DFT results

Calculations on a P atom occupying a Cr lattice site (P$_{Cr}$) in monoclinic RbBiCr$_{4}$O$_{14}$ [P2$_{1}$/c, #14] (site 4e at 0.23 0.05 0.63, in equilibrium with the phases into which the crystal would decompose) with r2SCAN with HSE06 band edges yield a formation energy with the Fermi level at midgap of 1.06 eV.
With r2SCAN with HSE06 band edges, we obtain for the Al vacancy (V$_{Al}$) in gahnite (zinc aluminate) (in the growth that favours it most) a formation energy with the Fermi level at midgap of 3.47 eV.
Calculations on interstitial H in CdAlAsSe [R3m] (in the growth that favours it most) with r2SCAN+rVV10 with HSE06 band edges yield a formation energy with the Fermi level at midgap of 1.62 eV.
With r2SCAN with HSE06 band edges, we obtain for Mg on Ga's site in GaAl3As4 [P-43m] (in the growth that favours it most) a formation energy with the Fermi level at midgap of 0.35 eV.
With r2SCAN with HSE06 band edges, we obtain for antisite In on the Ga sublattice (In$_{Ga}$) in rhombohedral ordered In$_{1.5}$Ga$_{0.5}$O$_{3}$ [R$\bar{3}$, #148] (site 3b at 0 0 0.5, in the growth that favours it most) a formation energy with the Fermi level at midgap of 0.25 eV.
Calculations on an interstitial H atom (H$_{i}$) in 10H-zinc sulphide [P6$_{3}$mc, #186] (in the growth that favours it most) with r2SCAN with HSE06 band edges yield a formation energy with the Fermi level at midgap of 2.09 eV.
With r2SCAN+rVV10 with HSE06 band edges, we obtain for As on Se's site in CsSnSe3 [P-1] (site 2i at 0.19 0.62 0.61, in the growth that favours it most) a formation energy with the Fermi level at midgap of 1.06 eV.
Calculations on a Mg atom occupying an In lattice site (Mg$_{In}$) in tetragonal indium(III) telluride [I4$_{1}$md, #109] (in the growth that favours it most) with r2SCAN+rVV10 with HSE06 band edges (remark: further charges may be stable) yield a formation energy with the Fermi level at midgap of 0.44 eV.
Calculations on a Se atom occupying a P lattice site (Se$_{P}$) in orthorhombic Cd$_{2}$GeP$_{4}$ [Pnma, #62] (site 4c at 0.1 0.25 0.96, in the growth that favours it most) with r2SCAN with HSE06 band edges yield a formation energy with the Fermi level at midgap of 0.71 eV.
Calculations on the S vacancy (V$_{S}$) in bismuthinite (bismuth(III) sulfide) (site 4c at 0.21 0.25 0.31, in the growth that favours it most) with r2SCAN+rVV10 with HSE06 band edges (remark: further charges may be stable) yield a formation energy with the Fermi level at midgap of 0.06 eV.
Calculations on a F atom occupying an O lattice site (F$_{O}$) in orthorhombic Ba$_{2}$Ga$_{6}$O$_{11}$ [Pnnm, #58] (site 8h at 0.18 0.55 0.16, in the growth that favours it most) with r2SCAN with HSE06 band edges yield a formation energy with the Fermi level at midgap of 0.02 eV.
With r2SCAN with HSE06 band edges, we obtain for a Mg atom occupying a La lattice site (Mg$_{La}$) in orthorhombic La$_{2}$SiO$_{4}$Se [Pbcm, #57] (site 4d at 0.38 0.54 0.25, in the growth that favours it most) (remark: further charges may be stable) a formation energy with the Fermi level at midgap of 0.25 eV.
With r2SCAN with HSE06 band edges, we obtain for a Ni atom occupying a Sc lattice site (Ni$_{Sc}$) in monoclinic SrCuScSe$_{3}$ [P2$_{1}$/m, #11] (in the growth that favours it most) (remark: further charges may be stable) a formation energy with the Fermi level at midgap of 0.58 eV.
With r2SCAN with HSE06 band edges, we obtain for a native La interstitial (La$_{i}$) in hexagonal lanthana [P$\bar{3}$m1, #164] (in the growth that favours it most) (remark: further charges may be stable) a formation energy with the Fermi level at midgap of 0.59 eV.
With r2SCAN with HSE06 band edges, we obtain for Al on Mg's site in MgSb2O4 [P42/mbc] (in the growth that favours it most) a formation energy with the Fermi level at midgap of -0.09 eV.
With r2SCAN with HSE06 band edges, we obtain for a Li atom occupying a Ca lattice site (Li$_{Ca}$) in orthorhombic CaTi$_{2}$O$_{5}$ [Pbam, #55] (in the growth that favours it most) (remark: further charges may be stable) a formation energy with the Fermi level at midgap of 1.14 eV.
With r2SCAN with HSE06 band edges, we obtain for O vacancy in MgO2 [Pa-3] (in equilibrium with the phases into which the crystal would decompose) a formation energy with the Fermi level at midgap of 1.04 eV.
Calculations on the Na vacancy (V$_{Na}$) in orthorhombic sodium triselenide [Pnma, #62] (in the growth that favours it most) with r2SCAN with HSE06 band edges (remark: further charges may be stable) yield a formation energy with the Fermi level at midgap of 0.36 eV.
Calculations on antisite Hg on the Mg sublattice (Hg$_{Mg}$) in orthorhombic MgHg$_{2}$S$_{3}$ [Imm2, #44] (in the growth that favours it most) with r2SCAN+rVV10 with HSE06 band edges (remark: further charges may be stable) yield a formation energy with the Fermi level at midgap of 0.01 eV.
Calculations on antisite Hf on the La sublattice (Hf$_{La}$) in orthorhombic LaCuHf$_{2}$N$_{4}$ [Cmcm, #63] (in equilibrium with the phases into which the crystal would decompose) with r2SCAN with HSE06 band edges (remark: further charges may be stable) yield a formation energy with the Fermi level at midgap of 1.76 eV.
Calculations on S vacancy in BPS4 [I222] (in the growth that favours it most) with r2SCAN+rVV10 with HSE06 band edges (remark: further charges may be stable) yield a formation energy with the Fermi level at midgap of 1.31 eV.
With r2SCAN with HSE06 band edges, we obtain for a C atom occupying a Sb lattice site (C$_{Sb}$) in tetragonal Zr$_{2}$Pt$_{2}$GaSb [I$\bar{4}$2d, #122] (in the growth that favours it most) a formation energy with the Fermi level at midgap of 5.05 eV.
Calculations on a N atom occupying a Se lattice site (N$_{Se}$) in orthorhombic CsTbZnSe$_{3}$ [Cmcm, #63] (site 4c at 0 0.95 0.25, in the growth that favours it most) with r2SCAN+rVV10 with HSE06 band edges (remark: further charges may be stable) yield a formation energy with the Fermi level at midgap of 1.26 eV.
With r2SCAN with HSE06 band edges, we obtain for N on O's site in Nb2O2(Se2O5)(SeO3)2 [Pc] (site 2a at 0.18 0.01 0.05, in the growth that favours it most) a formation energy with the Fermi level at midgap of 3.69 eV.
With r2SCAN with HSE06 band edges, we obtain for Cd on S's site in rock-salt CdS [Fm-3m] (in the growth that favours it most) a formation energy with the Fermi level at midgap of -0.15 eV.
Calculations on O vacancy in BaWTeO5F2 [P21/c] (site 4e at 0.29 0.51 0.41, in the growth that favours it most) with r2SCAN with HSE06 band edges (remark: further charges may be stable) yield a formation energy with the Fermi level at midgap of 1.00 eV.
Calculations on a F atom occupying an O lattice site (F$_{O}$) in rhombohedral RbTmO$_{2}$ [R$\bar{3}$m, #166] (in the growth that favours it most) with r2SCAN with HSE06 band edges (remark: further charges may be stable) yield a formation energy with the Fermi level at midgap of 0.17 eV.
With r2SCAN with HSE06 band edges, we obtain for interstitial Y in orthorhombic Y2W3O12 [Pbcn] (in the growth that favours it most) (remark: further charges may be stable) a formation energy with the Fermi level at midgap of 2.39 eV.
Calculations on a Mg atom occupying a La lattice site (Mg$_{La}$) in tetragonal La$_{2}$Pd$_{2}$O$_{5}$ [P4$_{2}$/m, #84] (in the growth that favours it most) with r2SCAN with HSE06 band edges (remark: further charges may be stable) yield a formation energy with the Fermi level at midgap of 1.14 eV.
With r2SCAN with HSE06 band edges, we obtain for the Se vacancy (V$_{Se}$) in monoclinic Sr$_{2}$Bi$_{2}$O$_{2}$Se$_{3}$ [C2/m, #12] (site 4i at 0.37 0 0.29, in the growth that favours it most) (remark: further charges may be stable) a formation energy with the Fermi level at midgap of 1.28 eV.
With r2SCAN with HSE06 band edges, we obtain for the O vacancy (V$_{O}$) in monoclinic Sr$_{3}$W$_{2}$O$_{9}$ [C2/c, #15] (site 8f at 0.16 0.01 0.41, in the growth that favours it most) (remark: further charges may be stable) a formation energy with the Fermi level at midgap of -1.39 eV.
With r2SCAN with HSE06 band edges, we obtain for interstitial Y in Y2Mo3O12 [Pba2] (in the growth that favours it most) (remark: further charges may be stable) a formation energy with the Fermi level at midgap of 0.07 eV.